DFT results

RbMn(CN)3 [P21/c, No. 14], Mn 2p core level, reference: ferromagnetic MnP, in space group 62; r2SCAN meta-GGA; initial-state CLS: -0.97 eV